| crystal | space group | case | theory | remark | result |
|---|---|---|---|---|---|
| Ba$_3$YbTa$_2$O$_9$ | #164 | - | r2SCAN | - | interband contribution to ε$_2$ at 0.5 eV 8.7; interband contribution to ε$_2$ at 0.75 eV 4.5; interband contribution to ε$_2$ at 1 eV 3.2; interband contribution to ε$_2$ at 1.25 eV 1.8; interband contribution to ε$_2$ at 1.5 eV 1.2; interband contribution to ε$_2$ at 2 eV 2.0 |
| MgGa$_2$SiAs$_4$ | #121 | - | r2SCAN+SOC | - | undoped Seebeck coefficient at 600 K -589 μV K⁻¹; undoped Seebeck coefficient at 900 K -395 μV K⁻¹ |
| RbNaMgZnAs$_2$ | #25 | - | vdW-DF2 | - | enthalpy of mixing ΔH$_{mix}$ from the P4mm end members RbNaMg$_2$As$_2$ and RbNaZn$_2$As$_2$ -16.35 meV per atom |
| Fe$_{10}$Si | #12 | - | r2SCAN | - | C44 79.6 GPa; C55 58.2 GPa; C66 80.7 GPa; C15 -19.7 GPa; C25 37.3 GPa; C35 -6.0 GPa |
| orthorhombic MgSiN2 | Pna21 | Mg on Si's site | r2SCAN with HSE06 band edges | - | PL FWHM (300 K, electron capture, initial charge -1) 0.59 eV |
| Ba$_2$CrSbO$_6$ | #225 | - | PET-OMat-S (machine-learned potential) | - | lowest zone-centre optic mode frequency (negative when imaginary) 123.4 cm⁻¹ |
| TaVBr$_6$ | #162 | - | r2SCAN+U+rVV10 | - | Ta spin moment magnitude (with SOC) 0.43 μ_B; V spin moment magnitude (with SOC) 2.39 μ_B |
| C24H46Cl2P2Pd | P-1 | - | r2SCAN+rVV10 shifted to the HSE06 gap | - | RI at 589 nm (42° from the c axis) 1.69; RI at 589 nm (vibration direction 48° from b) 1.73; RI at 589 nm (vibration direction 51° from b) 1.79 |
| Ga$_2$GeSe | #122 | praseodymium-on-gallium substitution | r2SCAN with HSE06 band edges | 4f levels left out | (2+/+) CTL above the VBM 0.23 eV; (2+/+) CTL below the CBM 0.96 eV; (+/0) CTL above the VBM 0.34 eV; (+/0) CTL below the CBM 0.86 eV |
| MgSiAs$_2$(110) (I$\bar{4}$2d) with a ZnSe(110) (F$\bar{4}$3m) overlayer, coincidence cell 2 | - | - | HSE06 | this method missed its lab check | band offset VBM(ZnSe) − VBM(MgSiAs$_2$) -0.56 eV; band offset CBM(ZnSe) − CBM(MgSiAs$_2$) 0.03 eV |
| LaCuO$_3$ | #57 | - | HSE06 | - | ion-clamped dielectric constant 5.09; refractive index 2.26; double refraction 0.515; reflectance R (hν < E$_g$) 0.149; electronic polarisability 9.57 Å³ per formula unit |
| Y2Sc2Rh | C2/c | - | r2SCAN | - | ρλ along the worst axis 26.8 ×10⁻¹⁶ Ω m²; charge-current spin polarization P$_j$ -11 % |
| Be5Te3Se2 | I-4m2 | interstitial Be | DD-RSH-CAM | further charges may be stable | (2+/+) CTL above the VBM 1.53 eV; (2+/+) CTL below the CBM 1.42 eV; (+/0) CTL above the VBM 2.23 eV; (+/0) CTL below the CBM 0.72 eV |
| Cu3Au3Nb2Se8 | P222 | - | strained cells' levels (r2SCAN, without spin-orbit coupling) | - | hole deformation potential 1.0 eV |
| AgIn$_{0.5}$Al$_{0.5}$Te$_2$ | #122 | disordered solid solution | r2SCAN+rVV10 | - | mixing energy 2.5 meV per atom; regular-solution interaction parameter 0.040 eV per shared site; crystallographic density D$_x$ 5.67 g cm⁻³; unit-cell volume increase over the Vegard value -0.1 % |
| NaFe$_2$Mo$_3$O$_{12}$ | #2 | - | r2SCAN+U | - | C24 -4.5 GPa; C25 2.8 GPa; C26 -8.4 GPa; C34 8.0 GPa; C35 9.0 GPa; C36 -9.3 GPa |